Crystal & Symmetry & Case & Method & Remark & Result & observed \\
\hline
CrInTe4 & P2/m & - & M06-SX & - & maximum site-projected spin moment 3.367 μ_B & - \\
NiNa2Mn2O6 & R3 & at the lattice parameters of NiAg2Mn2O6 & B1WC & - & maximum site-projected spin moment 2.889 μ_B & - \\
MnBeGeSiAs4 & I-4 & - & HSE06 & - & maximum site-projected spin moment 4.423 μ_B & - \\
FeC6N6H8O2 & C2/m & - & r2SCAN+rVV10 & - & maximum site-projected spin moment 3.681 μ_B & - \\
BaNi & P6_3/mmc & at the lattice parameters of BaPt & r2SCAN+rVV10 & - & maximum site-projected spin moment 0.000 μ_B & - \\
FeNbGe2 & Pmmn & magnetic moments in a 90° spiral & WC & - & maximum site-projected spin moment 2.244 μ_B; energy relative to the FM-initialized state 131.2 meV per Fe atom & - \\
CoI2 & - & 2D sheet, at the lattice parameters of CdI2 & PBEsol & - & maximum site-projected spin moment 2.371 μ_B & - \\
KGdTe4 & P4/nbm & - & LDA+U & - & maximum site-projected spin moment 7.106 μ_B & - \\
BaScRhO6 & P-31c & under biaxial strain of -3% in the (0001) plane & HSE06 & - & maximum site-projected spin moment 1.179 μ_B & - \\
K2TiRuF6 & Fm-3m & - & r2SCAN & doubtful & maximum site-projected spin moment 2.461 μ_B & - \\
MnVP2O8F2 & P-1 & - & LDA+U & - & maximum site-projected spin moment 3.708 μ_B & - \\
CoCu2SiSe4 & I-42m & - & HISS & not the ground state & maximum site-projected spin moment 2.658 μ_B & - \\
ilmenite NiTiO3 & R-3 & ε_[0001] = +1%, uniaxial & vdW-DF2 & - & maximum site-projected spin moment 1.535 μ_B & unstrained NiTiO3 (R-3): ordered moment = 2.3 μB (for Ni, neutron diffraction) \\
Rb2CaNiF6 & Fm-3m & - & BEEF-vdW & - & maximum site-projected spin moment 1.703 μ_B & - \\
EuMn2As2 & P-3m1 & - & HSE12s & not the ground state & maximum site-projected spin moment 7.054 μ_B & - \\
PtNi3O6 & R3 & under biaxial strain of +1% in the (0001) plane & r2SCAN & - & maximum site-projected spin moment 1.609 μ_B; strain energy Es 2.124 meV per atom; mean in-plane stress (negative in compression) 3.498 GPa & - \\
PuSF & P4/nmm & - & r2SCAN & - & maximum site-projected spin moment 5.049 μ_B & - \\
Mn2NiO8 & P-3 & sheet, 3 layers & LDA & - & maximum site-projected spin moment 1.250 μ_B & - \\